Simulation summary

Within LDA, YNi2B2 in C2/c (remark: doubtful: it includes the strain energy of another functional's geometry) is found to have a formation energy of -0.61 eV/atom.
Within r²SCAN, MgTi2Au in F-43m is found to have a formation energy of -0.27 eV/atom.
Tl2VBr4Cl2 in C2/m was studied in r2SCAN+U+rVV10, where its formation energy equals -1.02 eV/atom.
PtAu2Al in I4/mcm was studied in optB88-vdW (remark: doubtful: it includes the strain energy of another functional's geometry), where its formation energy equals -0.34 eV/atom.
Within r²SCAN, Mg5IrAg in P4/mmm is found to have a formation energy of -0.21 eV/atom.
YbHg2P2 in P-3m1 was studied in LDA (remark: doubtful: it includes the strain energy of another functional's geometry), where its formation energy equals -0.48 eV/atom.
LaNiPdP2 in P4/nmm was studied in r²SCAN, where its formation energy equals -1.10 eV/atom.
GeSe2 in C2/m was studied in r2SCAN+rVV10, where its formation energy equals -0.29 eV/atom. When GeSe2 (phase not stated) is measured, the formation enthalpy is -0.311 eV/atom (298 K).
Within r2SCAN+rVV10, RbAg3ZrSe4 in P-43m is found to have a formation energy of -0.79 eV/atom.
Sr2AlWO6 in I4/mmm was studied in r2SCAN+U, where its formation energy equals -3.04 eV/atom.
Ti6Pt5Cu in C2/m was studied in r²SCAN, where its formation energy equals -0.84 eV/atom.
Within r²SCAN, RbLiS in P4/nmm is found to have a formation energy of -1.39 eV/atom.
ordered Si0.5Ge0.25Sn0.25 in R-3m was studied in optB86b-vdW (remark: doubtful: it includes the strain energy of another functional's geometry), where its formation energy equals 0.12 eV/atom.
Within HSE06+D3(BJ), PbHgBr2I2 in C2/m is found to have a formation energy of -0.87 eV/atom.
Within r²SCAN, Ba2BiScO6 in Fm-3m is found to have a formation energy of -2.68 eV/atom.
Within r²SCAN, CaNiAu in Imma is found to have a formation energy of -0.44 eV/atom.
Within r²SCAN, Y2CuZn3 in Pmm2 is found to have a formation energy of -0.38 eV/atom.
A 2D form of NbMoTe4 was studied in PBEsol, where its formation energy equals -0.34 eV/atom.
NaTaTeO6 in P-31c was studied in r²SCAN, where its formation energy equals -2.02 eV/atom.
Within r²SCAN, SrCaAgSn in F-43m is found to have a formation energy of -0.54 eV/atom.
K3YPu2Se6 in C2/m was studied in r2SCAN+rVV10, where its formation energy equals -1.91 eV/atom.
MnN2F2 in C2/m was studied in r2SCAN+rVV10, where its formation energy equals -1.70 eV/atom.
Within r²SCAN, VTcO3 in R3c is found to have a formation energy of -2.06 eV/atom.
CaAsO2I in P21/m was studied in r²SCAN, where its formation energy equals -1.89 eV/atom.